{"formula": "CdZn3S3Se", "sg": "Pmm2", "xc": "r2SCAN meta-GGA", "unit cell volume [Å³]": 173.9, "number of atoms in the cell": 8, "volume per atom [Å³]": 21.74}
{"formula": "Mn2Co21B6", "sg": "Fm-3m", "xc": "r2SCAN meta-GGA", "unit cell volume (116 atoms) [Å³]": 1130, "volume per atom [Å³]": 9.740}
{"formula": "In5As2Sb3", "sg": "R3m", "xc": "GGA-PBEsol", "unit cell volume (hexagonal axes) [Å³]": 961.9, "number of formula units Z": 3}
{"formula": "CsKRb2Te2", "sg": "P-3m1", "xc": "GGA-PBEsol", "unit cell volume [Å³]": 249.2, "number of formula units Z": 1}
{"formula": "ScZn2", "sg": "P6/mmm", "xc": "GGA-PBE", "unit cell volume (3 atoms) [Å³]": 52.59}
{"formula": "Mg2FeSbO6", "sg": "R3", "xc": "r2SCAN+U", "unit cell volume (hexagonal axes, Z = 3) [Å³]": 317.1}
{"formula": "PtPdTe4", "sg": "C2/m", "xc": "MACE-MPA-0 (machine-learned potential)", "unit cell volume (24 atoms) [Å³]": 618.7}
{"formula": "SrHg5In", "sg": "I-4m2", "xc": "r2SCAN meta-GGA", "unit cell volume (Z = 2) [Å³]": 367.8}
{"formula": "YBiTe3", "sg": "R3m", "xc": "rev-vdW-DF2", "unit cell volume (hexagonal axes) [Å³]": 514.4, "number of formula units Z": 3, "volume per atom [Å³]": 34.29}
{"formula": "Au3Zn", "sg": "P4/mmm", "xc": "DFT-LDA", "unit cell volume (4 atoms) [Å³]": 62.19}
{"formula": "Bi2GeTe4", "sg": "R-3m", "xc": "r2SCAN meta-GGA", "unit cell volume (hexagonal axes, Z = 3) [Å³]": 706.6}
{"formula": "Cs2CuBr2Cl2", "sg": "I4/mmm", "xc": "r2SCAN+rVV10", "unit cell volume (Z = 2) [Å³]": 440.2}